{"compound": "KAu₂Cd₄", "space_group": "No. 136", "method": "DFT (r2SCAN)", "bulk modulus [GPa]": 54}
{"compound": "CoPtZn₂", "space_group": "No. 225", "method": "PET-OMat-S (machine-learned potential)", "bulk modulus [GPa]": 166}
{"compound": "Y₃Rh₂Si₄", "space_group": "No. 12", "method": "DFT (r2SCAN)", "bulk modulus [GPa]": 116}
{"compound": "Cs₂SnCl₄", "space_group": "No. 42", "method": "r2SCAN+rVV10", "bulk modulus [GPa]": 18}
{"compound": "Sr₂Cu₆P₅", "space_group": "No. 139", "method": "DFT (r2SCAN)", "bulk modulus [GPa]": 99}
{"compound": "La₃Rh₂B₂N₃", "space_group": "No. 139", "method": "DFT (r2SCAN)", "bulk modulus [GPa]": 163}
{"compound": "Nb₃AsN", "space_group": "No. 221", "method": "MACE-MPA-0 (machine-learned potential)", "bulk modulus [GPa]": 258}
{"compound": "CuMn2Te4", "space_group": "Fd-3m", "method": "r2SCAN+rVV10", "bulk modulus [GPa]": 58}
{"compound": "Ca₃Ga₄Ge₄", "space_group": "No. 12", "method": "DFT (r2SCAN)", "bulk modulus [GPa]": 56}
{"compound": "LiHg₃", "space_group": "No. 194", "method": "DFT (r2SCAN)", "bulk modulus [GPa]": 31}
{"compound": "SrGaAlSe4", "space_group": "P4/nbm", "method": "r2SCAN+rVV10", "bulk modulus [GPa]": 36}
{"compound": "alpha-titanium", "space_group": "No. 194", "system": "spin-paired calculation", "method": "DFT (r2SCAN)", "bulk modulus [GPa]": 118, "experiment": "Ti (hcp, P63/mmc): bulk modulus 107 GPa (polycrystal)"}